Q: What does DFT-r2SCAN give for TiMnFe2 (P4/mmm, No. 123)?
A: The optical reflectivity R at 450 nm is 55 %, the optical reflectivity R at 550 nm is 53 %, the optical reflectivity R at 633 nm is 54 % and the optical reflectivity R at 650 nm is 54 %.

Q: What does DFT-r2SCAN give for Ba3Mg2Ag4 (C2/m)?
A: The optical reflectivity R at 450 nm is 56 %, the optical reflectivity R at 550 nm is 68 %, the optical reflectivity R at 633 nm is 69 % and the optical reflectivity R at 650 nm is 68 %.

Q: What does DFT-r2SCAN give for Sc6GeAs2S3 (C2/m)?
A: The optical reflectivity R at 450 nm is 34 %, the optical reflectivity R at 550 nm is 36 %, the optical reflectivity R at 633 nm is 36 % and the optical reflectivity R at 650 nm is 35 %.

Q: What does DFT-r2SCAN give for Ba2Pd6AuP (C2/m, No. 12)?
A: The optical reflectivity R at 450 nm is 48 %, the optical reflectivity R at 550 nm is 49 %, the optical reflectivity R at 633 nm is 51 % and the optical reflectivity R at 650 nm is 51 %.

Task: estimate the DFT-r2SCAN result for Pd5AuSe8 (F-43m, No. 216).
Answer: optical reflectivity R at 450 nm 56 %, optical reflectivity R at 550 nm 54 %, optical reflectivity R at 633 nm 55 % and optical reflectivity R at 650 nm 54 %

Q: What does DFT-r2SCAN give for Y2Ir4CuSi3 (P-4m2, No. 115)?
A: The optical reflectivity R at 450 nm is 49 %, the optical reflectivity R at 550 nm is 53 %, the optical reflectivity R at 633 nm is 57 % and the optical reflectivity R at 650 nm is 57 %.

Task: estimate the DFT-r2SCAN result for YHf2ZrN4 (Imma).
Answer: optical reflectivity R at 450 nm 53 %, optical reflectivity R at 550 nm 87 %, optical reflectivity R at 633 nm 91 % and optical reflectivity R at 650 nm 91 %

Task: estimate the DFT-r2SCAN result for ZrNb2Al (P4/mmm, No. 123).
Answer: optical reflectivity R at 450 nm 58 %, optical reflectivity R at 550 nm 57 %, optical reflectivity R at 633 nm 59 % and optical reflectivity R at 650 nm 60 %

Q: What does DFT-r2SCAN give for Ti2MoSi2 (P4/mbm)?
A: The optical reflectivity R at 450 nm is 55 %, the optical reflectivity R at 550 nm is 52 %, the optical reflectivity R at 633 nm is 50 % and the optical reflectivity R at 650 nm is 50 %.

Task: estimate the DFT-r2SCAN result for Mg3WN3 (Cmcm).
Answer: optical reflectivity R at 450 nm 36 %, optical reflectivity R at 550 nm 34 %, optical reflectivity R at 633 nm 30 % and optical reflectivity R at 650 nm 29 %

Task: estimate the DFT-r2SCAN result for Hf5Sn3Ge (P63/mcm, No. 193).
Answer: optical reflectivity R at 450 nm 46 %, optical reflectivity R at 550 nm 50 %, optical reflectivity R at 633 nm 51 % and optical reflectivity R at 650 nm 51 %

Task: estimate the DFT-r2SCAN result for SrMgGa2Al2 (P-3m1, No. 164).
Answer: optical reflectivity R at 450 nm 64 %, optical reflectivity R at 550 nm 60 %, optical reflectivity R at 633 nm 61 % and optical reflectivity R at 650 nm 62 %

Q: What does DFT-r2SCAN give for LaAgAu (Immm, No. 71)?
A: The optical reflectivity R at 450 nm is 50 %, the optical reflectivity R at 550 nm is 55 %, the optical reflectivity R at 633 nm is 65 % and the optical reflectivity R at 650 nm is 68 %.

Q: What does DFT-r2SCAN give for PrPt (Cmcm, No. 63)?
A: The optical reflectivity R at 450 nm is 50 %, the optical reflectivity R at 550 nm is 46 %, the optical reflectivity R at 633 nm is 43 % and the optical reflectivity R at 650 nm is 41 %.

Q: What does DFT-r2SCAN give for Ba2AgGa (P21/m, No. 11)?
A: The optical reflectivity R at 450 nm is 40 %, the optical reflectivity R at 550 nm is 49 %, the optical reflectivity R at 633 nm is 56 % and the optical reflectivity R at 650 nm is 56 %.

Q: What does DFT-r2SCAN give for Sr2Cu4SnGe3 (P-4m2, No. 115)?
A: The optical reflectivity R at 450 nm is 29 %, the optical reflectivity R at 550 nm is 47 %, the optical reflectivity R at 633 nm is 63 % and the optical reflectivity R at 650 nm is 65 %.

Q: What does DFT-r2SCAN give for CrCoRuSi (F-43m)?
A: The optical reflectivity R at 450 nm is 60 %, the optical reflectivity R at 550 nm is 51 %, the optical reflectivity R at 633 nm is 48 % and the optical reflectivity R at 650 nm is 47 %.

Task: estimate the DFT-r2SCAN result for MgPd6In5 (Cmmm, No. 65).
Answer: optical reflectivity R at 450 nm 36 %, optical reflectivity R at 550 nm 38 %, optical reflectivity R at 633 nm 69 % and optical reflectivity R at 650 nm 76 %

Q: What does DFT-r2SCAN give for YbCuGa3 (C2/m)?
A: The optical reflectivity R at 450 nm is 52 %, the optical reflectivity R at 550 nm is 58 %, the optical reflectivity R at 633 nm is 54 % and the optical reflectivity R at 650 nm is 53 %.

Q: What does DFT-r2SCAN give for SrCu4Al6 (P-6m2, No. 187)?
A: The optical reflectivity R at 450 nm is 64 %, the optical reflectivity R at 550 nm is 64 %, the optical reflectivity R at 633 nm is 66 % and the optical reflectivity R at 650 nm is 66 %.

Task: estimate the DFT-r2SCAN result for Y3Pd2Sn4 (C2/m, No. 12).
Answer: optical reflectivity R at 450 nm 47 %, optical reflectivity R at 550 nm 46 %, optical reflectivity R at 633 nm 46 % and optical reflectivity R at 650 nm 47 %

Q: What does DFT-r2SCAN give for Ti2GaC MAX phase (P63/mmc, No. 194)?
A: The optical reflectivity R at 450 nm is 47 %, the optical reflectivity R at 550 nm is 50 %, the optical reflectivity R at 633 nm is 51 % and the optical reflectivity R at 650 nm is 51 %.

Task: estimate the r2SCAN+rVV10 result for copper disulphide (Pa-3, No. 205).
Answer: optical reflectivity R at 450 nm 27 %, optical reflectivity R at 550 nm 12 %, optical reflectivity R at 633 nm 8 % and optical reflectivity R at 650 nm 16 %

Task: estimate the DFT-r2SCAN result for Ca2CuN2 (I4/mmm, No. 139).
Answer: optical reflectivity R at 450 nm 23 %, optical reflectivity R at 550 nm 17 %, optical reflectivity R at 633 nm 15 % and optical reflectivity R at 650 nm 14 %

Task: estimate the r2SCAN+rVV10 result for RhGeS3 (P21/m, No. 11).
Answer: optical reflectivity R at 450 nm 44 %, optical reflectivity R at 550 nm 41 %, optical reflectivity R at 633 nm 46 % and optical reflectivity R at 650 nm 46 %

Task: estimate the DFT-r2SCAN result for Nb2V3Ni (P63/mmc, No. 194).
Answer: optical reflectivity R at 450 nm 57 %, optical reflectivity R at 550 nm 61 %, optical reflectivity R at 633 nm 60 % and optical reflectivity R at 650 nm 59 %

Task: estimate the r2SCAN+rVV10 result for MgSb (Pnma, No. 62).
Answer: optical reflectivity R at 450 nm 37 %, optical reflectivity R at 550 nm 41 %, optical reflectivity R at 633 nm 49 % and optical reflectivity R at 650 nm 49 %

Task: estimate the DFT-r2SCAN result for Ti2NiZn (P4/mmm).
Answer: optical reflectivity R at 450 nm 46 %, optical reflectivity R at 550 nm 48 %, optical reflectivity R at 633 nm 49 % and optical reflectivity R at 650 nm 49 %

Task: estimate the r2SCAN+rVV10 result for La3SbS2 (Immm, No. 71).
Answer: optical reflectivity R at 450 nm 26 %, optical reflectivity R at 550 nm 24 %, optical reflectivity R at 633 nm 20 % and optical reflectivity R at 650 nm 19 %

Task: estimate the DFT-r2SCAN result for MgV3Ru4 (P4/mmm, No. 123).
Answer: optical reflectivity R at 450 nm 64 %, optical reflectivity R at 550 nm 66 %, optical reflectivity R at 633 nm 64 % and optical reflectivity R at 650 nm 63 %

Task: estimate the DFT-r2SCAN result for TaMo5 (C2/m).
Answer: optical reflectivity R at 450 nm 59 %, optical reflectivity R at 550 nm 58 %, optical reflectivity R at 633 nm 60 % and optical reflectivity R at 650 nm 61 %

Task: estimate the DFT-r2SCAN result for Nb5Ru6Cu (Immm, No. 71).
Answer: optical reflectivity R at 450 nm 61 %, optical reflectivity R at 550 nm 60 %, optical reflectivity R at 633 nm 58 % and optical reflectivity R at 650 nm 57 %